Calculations on SnIn4Te3 in I4/mcm, tetragonal with r2SCAN+rVV10 yield a plasmonic FOM (−Re ε/Im ε) at 633 nm of 0.02, a solar absorptance of an opaque sample of 38 %, a visible light transmittance of a 10 nm film of 10 %, a hyperbolic window width of 0.00 eV and an interband ε2 averaged over 800–2500 nm of 28.